First-principles data

| Crystal | Symmetry | Method | Remark | Result |
|---|---|---|---|---|
| Na2SrSn4 | Cmcm | PBE | - | total magnetic moment 0.00 μB per formula unit |
| Co4NiSi5 | P4/m | HISS | another spin order may be lower | net moment 2.92 μB/formula unit |
| RuCaSr2O6 | I4/m | r2SCAN | - | magnetic moment per formula unit 0.00 μB |
| iron metagermanate clinopyroxene | - | HSE12 | other calculations of this phase find no net moment | M_tot per f.u. 4.0 Bohr magnetons |
| silylsodium (NaSiH3) | Pnma | PBE | - | magnetic moment 0.00 μB per formula unit |
| RuNa4O4 | I4/m | r2SCAN | the magnetic order is undecided | total magnetic moment 0.00 μB per formula unit |
| Ni2CoFe2Mn | Pmmm | PBEsol | another spin order may be lower | net moment per formula unit 11.51 μB |
| NiNdSi3 | I4mm | PBEsol+U | another spin order may be lower | net magnetic moment 3.05 μB/formula unit |
| CuPt-type GaInP2 | - | r²SCAN+rVV10 | - | magnetic moment 0.00 μB per formula unit |
| MnTe | P63/mmc | rSCAN | - | total magnetic moment per formula unit 0.00 μB |
| Co4RbTe4 | C2/m | r2SCAN | - | total spin moment 0.00 μB per formula unit |
| NpCaKBr6 | P-31c | r²SCAN+U | - | total spin moment per formula unit 4.00 μB |